At the AM05 level, tetragonal HfAu2 in I4/mmm shows a magnetic moment per atom of 0.00 μB/atom.
According to HSE06 hybrid DFT, trigonal SnB2O3F2 in P31m has a computed direct gap Eg,dir of 5.903 eV, a Voigt–Reuss–Hill shear modulus of 45.63 GPa, a VRH Young's modulus of 110.2 GPa, a second-order elastic constant C11 of 237.9 GPa, a second-order elastic constant C12 of 67.06 GPa and a second-order elastic constant C13 of 17.94 GPa.
According to r2SCAN meta-GGA, trigonal Fe4CoNi in P3m1 has a cell volume per atom of 11.5 Å^3/atom.
At the rVV10 level, C12H10Cl2CdN2O4 in P-1 shows an electron band mass of 5.72 m_e.
At the r²SCAN + spin-orbit coupling level, rhombohedral Rb3CeBi3S8 in R-3m shows an electronic band gap at the r2SCAN+SOC level of 1.06 eV.
According to r²SCAN+rVV10, Rb2TcI4Br2 in I4/mmm has an electron occupation of the 4p subshell per rubidium atom of 6.0, a centroid of the occupied Rb 4p PDOS (E_VBM = 0) of -10.26 eV, an electron occupation of the 4d subshell per technetium atom of 5.5, a centroid of the occupied Tc 4d PDOS (E_VBM = 0) of -3.02 eV, an electron occupation of the 5p subshell per iodine atom of 5.4 and a centroid of the occupied I 5p PDOS (E_VBM = 0) of -1.72 eV.
According to r²SCAN+DMFT at 600 K, cubic Y2Nb2O7 in Fd-3m (double counting: following, bands: r2scan, kelvin: 600) has a minimum of the magnetic-ion character at the VBM and at the CBM (DMFT, 0 if gapless or if the gap is set by a wide band) of 0.00 %.
At the r2SCAN meta-GGA level, InGa7As8 in F-43m shows a ⟨ε∞⟩ of 11.99.
According to r2SCAN meta-GGA, monoclinic HfZrTiNi2Pd2As4 in Pm has a Fermi-level DOS projected onto Hf 5d orbitals (per eV per Hf atom) of 0.14, a Fermi-level DOS projected onto Zr 4d orbitals (per eV per Zr atom) of 0.16, a Fermi-level DOS projected onto Ti 3d orbitals (per eV per Ti atom) of 0.35, a Fermi-level DOS projected onto Ni 3d orbitals (per eV per Ni atom) of 0.15, a Fermi-level DOS projected onto Pd 4d orbitals (per eV per Pd atom) of 0.054 and a Fermi-level DOS projected onto As 4s orbitals (per eV per As atom) of 0.004.
According to r2SCAN meta-GGA, rhombohedral V3Mn in R-3m has a bulk modulus B of 102 GPa.
At the r²SCAN+rVV10 level, orthorhombic CaRhBi2 in Cmcm shows a CIELAB lightness L* of 74, a CIELAB a* of 0.00, a b* (CIELAB color) of 3 and a C* of 3.
According to r2SCAN meta-GGA, tetragonal Hf2FePd9 in P4/mmm has a computed band gap of 0.00 eV.
At the r²SCAN+rVV10 with HSE06 band edges level, a RuAl(110)/Sr-terminated SrZrO3(101) stack shows a barrier height ΦBn of 1.75 eV.
According to r²SCAN with HSE06 band edges, the Ta_{i} defect in monoclinic HfO2 has a ZPL energy for hole capture by the +3 charge state of 2.96 eV, a relaxation energy for hole capture in charge state +3 of 1.04 eV, a PL peak position for radiative hole capture by the +3 charge state of 1.92 eV and a full width at half maximum of the emission band at 300 K for hole capture at charge +3 of 0.65 eV.
According to r²SCAN+D3(BJ), a neutral Mg vacancy (site 3 of 3) in CaMg6Cu6 in C2/m (26-atom cell, from the pure elements) (remark: doubtful: it includes the strain energy of another functional's geometry) has a formation energy E_f of 1.28 eV.
At the r²SCAN+rVV10 level, tetragonal RbTlIBr in P4/mmm shows a Vzz(I) of 11.5 ×10²¹ V/m², an EFG asymmetry (I) of 0.00, a magnitude of e²qQ/h at the I site of 191 MHz, a highest pure quadrupole resonance frequency of iodine of 57.2 MHz, a Vzz(Br) of -6.34 ×10²¹ V/m² and an EFG asymmetry (Br) of 0.00.
According to r²SCAN+U, monoclinic ScMo2O6 in P2_1 has a me* (DOS) of 4.8 m_e, a Nc at 300 K of 2.6e+20 cm⁻³, a ΔE to next CB (same spin) of 0.00 eV, an effective hole mass of 1.6 m_e, a hole density-of-states effective mass of 2.6 m_e and an effective density of states in the valence band at 300 K of 1.1e+20 cm⁻³.
According to r²SCAN+rVV10, P63/mmc Ru(10-10) on P3121 BaZnO2(10-10) (remark: this method failed a lab check: work of separation) has a W_sep of 2.18 J/m2.
At the PET-MAD-S 1.6 (machine-learned potential) level, tetragonal PbSiGe6 in I-4 shows a cell volume per atom of 24.6 Å^3/atom.
At the r2SCAN meta-GGA level, trigonal SrLu2Hf4S12 in P-31m shows an E_f of -2.01 eV atom⁻¹.
At the r2SCAN meta-GGA level, the amorphous ZrO2/crystalline IrTc interface, with 7 interfacial O atoms per nm² (remark: a learned potential made the glass) shows a work function of the separated electrode of 6.282 eV and an unrelaxed interfacial separation energy per unit area of 2.126 J/m2.
At the r2SCAN meta-GGA level, tetragonal Hf15In4Al in P4/mmm shows a hyperbolic spectral bandwidth Δ(ħω) of 0.00 eV and a ⟨ε2^inter⟩ (800–2500 nm) of 49.
At the r²SCAN with HSE06 band edges level, the S_{i} defect in orthorhombic Li3BS3 in Pnma shows a ZPL energy for electron capture by the +1 charge state of 3.64 eV, a reorganization energy for electron capture by the q = +1 defect of 0.61 eV, an Eem (radiative e⁻ capture, initial charge +1) of 3.03 eV and a PL FWHM (300 K, electron capture, initial charge +1) of 0.47 eV.
At the r2SCAN meta-GGA level, pyrochlore Dy2Tc2O7 (calculated at 300 K) shows a median mean free path Λ of thermal energy carriers of 33 nm, a κ-weighted median phonon speed of 3.2 km s⁻¹ and a median phonon lifetime (heat-carrying modes) of 9.2 ps.
At the DFT (PBEsol) level, tetragonal ZrZnGe2 in P4/nmm shows an E_f of -0.52 eV atom⁻¹.
At the DFT (PBEsol) level, tetragonal Nb5W4Co in P4/mmm (biaxially strained by +3% in the (100) plane, cell otherwise fixed) (remark: not the ground state; doubtful) shows a computed band gap of 0.00 eV.
At the HSE06 hybrid DFT level, Cu migration by the interstitial mechanism in ZrO2 (monoclinic, charge +1) (remark: this method missed its lab check) shows a hopping barrier within the (1 0 0) plane of 1.68 eV.
According to r2SCAN meta-GGA, Zr3Ir2Zn3 in P-62m has a λ at the reflectance dip of 560 nm and a reflectance at the dip of 52 %.
According to r2SCAN meta-GGA, orthorhombic Y2AuGe in Amm2 has an interband contribution to ε2 at 3 eV of 8.3 and an interband contribution to ε2 at 5 eV of 10.
At the r2SCAN meta-GGA level, hexagonal BaAlGe in P-6m2 shows a reflectivity at 450 nm of 32 %, a reflectivity at 550 nm of 41 %, a reflectivity at 633 nm of 40 % and a reflectivity at 650 nm of 39 %.
At the dielectric-dependent PBE0 level, amorphous Nb0.9Y0.1O2.4 on InAs (remark: a learned potential made the glass; this method failed its lab check) shows a computed Eg (insulator) of 5.512 eV.
According to r²SCAN with HSE06 band edges, N on O's site in Ca2MgO3 in P-3m1 (site 2d at 1/3 2/3 0.85) has a (1+/2+) CTL above the VBM of 0.88 eV, a (1+/2+) CTL below the CBM of 4.85 eV, a (0/1+) CTL above the VBM of 1.22 eV and a (0/1+) CTL below the CBM of 4.51 eV.